Sr6Co(CN2)2N3 in P21212, orthorhombic by r2SCAN → mean electron effective mass 1.10 electron masses
CsKEu2I6 in Amm2, orthorhombic by r2SCAN+rVV10 → mean electron effective mass 0.61 electron masses
Ga2AlP3 in Cm, monoclinic, pressure: 1 GPa by PBEsol (remark: doubtful) → mean electron effective mass 0.28 electron masses
Rb2TlBiO4 in I-4, tetragonal by r2SCAN → mean electron effective mass 1.50 electron masses
La2Co2O3Se2 in I4/mmm, tetragonal by r2SCAN → mean electron effective mass 8.50 electron masses
HfTiZr2S6Se2 in Cm, monoclinic by r2SCAN (remark: doubtful) → mean electron effective mass 0.77 electron masses
CsRbSr2P2 in P4mm by r2SCAN → mean electron effective mass 0.29 electron masses
C4F12P2 in P-1, triclinic by rVV10 (remark: doubtful) → mean electron effective mass 3.81 electron masses
SrV2F12 in P-4m2 by r2SCAN+rVV10 → mean electron effective mass 6.90 electron masses
NaCaPS4 in P21/m, monoclinic by r2SCAN → mean electron effective mass 0.91 electron masses
MgCuGaTe3 in Cm, monoclinic by r2SCAN (remark: doubtful) → mean electron effective mass 0.26 electron masses
TlTiWO5F in Ima2, orthorhombic by r2SCAN → mean electron effective mass 2.20 electron masses
SrMg5Br12 in C2/m, monoclinic by r2SCAN+rVV10 → mean electron effective mass 0.32 electron masses
CaSb2Te4 in R-3m by r2SCAN+rVV10 → mean electron effective mass 0.23 electron masses
Ca2CuO3 in Immm, orthorhombic by r2SCAN → mean electron effective mass 1.70 electron masses
ZnRe2O8 in P-3m1, trigonal by r2SCAN+rVV10 → mean electron effective mass 4.20 electron masses
BaCa2V2O8 in R-3, rhombohedral by r2SCAN → mean electron effective mass 7.90 electron masses
Cs2POF5 in I4mm, tetragonal by PBEsol → mean electron effective mass 0.54 electron masses
Rb2Pb(OH)6 in R-3, rhombohedral by r2SCAN → mean electron effective mass 0.53 electron masses
BaSnF6 in R-3, rhombohedral by r2SCAN → mean electron effective mass 0.69 electron masses
GeSi5 in P2/c, monoclinic, (001) biaxial strain, ε∥ = +3%, ε⊥ = 0 by PBEsol (remark: doubtful: the gap is so narrow that the bands may be inverted) → mean electron effective mass 0.28 electron masses
Al3P2As in P3m1, trigonal by TASK → mean electron effective mass 0.31 electron masses
Ba2PbTiO6 in Fm-3m, cubic, +3% equibiaxial strain in (001) by vdW-DF-C09 → mean electron effective mass 0.33 electron masses
ZnHfO3 in R-3 by LDA → mean electron effective mass 0.41 electron masses
Mg6SSe5 in C2/m by HLE17 (remark: doubtful) → mean electron effective mass 0.33 electron masses
TiCrFeAl in F-43m, cubic by r2SCAN → mean electron effective mass 1.20 electron masses
YSCl in Pmmn, orthorhombic by r2SCAN+rVV10 → mean electron effective mass 0.97 electron masses
Ta2Pt3S8 in Pbam, orthorhombic by r2SCAN → mean electron effective mass 0.61 electron masses
SrAg2TiS4 in I222, orthorhombic by r2SCAN → mean electron effective mass 1.20 electron masses
CsCl-type CsBr by EV93 → mean electron effective mass 0.35 electron masses
RbCuVCl6 in C2 by r2SCAN+U+rVV10 → mean electron effective mass 11.00 electron masses
PmH2Br in P-3m1, trigonal by r2SCAN+rVV10 → mean electron effective mass 0.90 electron masses